Q: What does r2SCAN meta-GGA give for the Sm-Cu-Pb compound SmCuPb in #186?
A: The D(EF) with spin-orbit interaction is 0.12 per eV per atom.

Q: What does r2SCAN+rVV10 give for glassy Zr₀.₆₃Si₀.₃₁Hf₀.₀₆O₂ (remark: a learned potential made the glass)?
A: The mass density ρm is 4.62 g cm⁻³.

Q: What does r2SCAN meta-GGA give for the silver magnesium tin sulfide Ag₂MgSnS₄ in #111?
A: The root-mean-square displacement of sulfur along the c axis at 298 K is 0.123 Å and the rms vibrational amplitude of sulfur in a direction perpendicular to c at 298 K is 0.133 Å.

Q: What does r2SCAN meta-GGA give for the Mg-Ru-Zn compound MgRuZn₆ in #12?
A: The mean atoms-in-molecules (AIM) basin volume for Mg is 5.5 Å³, the mean atoms-in-molecules (AIM) basin volume for Ru is 20.3 Å³ and the mean atoms-in-molecules (AIM) basin volume for Zn is 14.7 Å³.